We ran the study of doping limits (r²SCAN, against HSE06's band edges) on chalcopyrite cadmium tin phosphide and found that its n-type doping limit below the conduction-band bottom is -0.38 eV and its p-type doping limit above the valence-band top is 0.15 eV.
When MnCr2O8 (P-3, #147) (at 300 K) is calculated with r²SCAN+U+rVV10, the lattice thermal conductivity within one 100 nm grain (a) is 5.1 W/(m K), the lattice thermal conductivity within one 100 nm grain (b) is 5.1 W/(m K) and the lattice thermal conductivity within one 100 nm grain (c) is 1.2 W/(m K).
We ran r²SCAN+rVV10 on Fm-3m Ir2P(110) on P4mm PbTiO3(100) (remark: this method failed a lab check: work of separation) and found that its work of separation is 1.18 J/m².
When CaAl2(CO3)2(OH)4·4H2O (P-1) is calculated with r²SCAN+rVV10, the mean Bader basin volume (Ca) is 11.6 Å³, the mean Bader basin volume (Al) is 3.1 Å³, the mean Bader basin volume (H) is 1.6 Å³, the mean Bader basin volume (C) is 3.1 Å³ and the mean Bader basin volume (O) is 15.0 Å³.
We ran HSE06 on 2-manganese tetraphosphide and found that its lowest optical phonon at the zone centre (negative if imaginary) is 176.0 cm⁻¹.
When C12H5N5O2S6 (P-1, #2) is calculated with r²SCAN+rVV10, the formation energy is 0.16 eV per atom.
When Al2(CN2)3 (11-20) (R-3c, #167) (outermost layer CN4, subsurface 2 C, from the bulk band edges) is calculated with HSE06, the surface electron affinity is 4.05 eV.
We ran PET-OMAD-S (machine-learned potential) on HfZrGe2Se8 (I-4, #82) and found that its formation energy is -0.66 eV per atom.
We ran r²SCAN+rVV10 on Fm-3m Al(100) on Fm-3m PbTe(100) and found that its shortest distance across is 2.80 Å and its interface dipole is 0.291 eV.
When TaMnFeSn (F-43m) (at 300 K) is calculated with r²SCAN, the lattice thermal conductivity is 11 W/(m K), the isotopically pure lattice thermal conductivity is 12 W/(m K), the lattice thermal conductivity in 100 nm grains is 7.7 W/(m K), the lattice thermal diffusivity is 4.5 mm²/s, the isochoric heat capacity is 2.56 MJ/(m³ K) and the heat capacity weighted anharmonic linewidth percent of frequency is 0.64.
We ran r²SCAN+U on BaMnTaO5 (P-1, #2) and found that its largest atomic moment is 3.30 μB, its magnetisation is 0.00 T and its lead of parallel spins over the best other order is -25 meV per magnetic atom.
We ran PET-MAD-S 1.6 (machine-learned potential) on NbSiC (P4/nmm) and found that its lowest optical phonon at the zone centre (negative if imaginary) is 70.33 cm⁻¹.
When Cs2RbOF (Cmcm, #63) is calculated with r²SCAN, the r2SCAN gap without the coupling is 2.09 eV.
When SrAg2GaSn (I4mm, #107) is calculated with r²SCAN, the reflectance (450 nm) is 49 %, the reflectance (550 nm) is 52 %, the reflectance (633 nm) is 56 % and the reflectance (650 nm) is 55 %.
We ran PBEsol+DMFT on WCoFe6 (Fmmm, #69) and found that its largest lasting moment of a d shell in the paramagnet is 0.693 μB, its largest instantaneous moment of a d shell is 1.943 μB and its mass enhancement of the quasiparticles is 1.840.
When holes in Y2TeS2 (Immm, #71) is calculated with r²SCAN+SOC, the Seebeck coefficient at 300 K (doping 1e+18 per cm³) is 485 μV/K, the Seebeck coefficient at 300 K (doping 1e+19 per cm³) is 298 μV/K, the Seebeck coefficient at 300 K (doping 1e+20 per cm³) is 170 μV/K and the Seebeck coefficient at 300 K (doping 1e+21 per cm³) is 83 μV/K.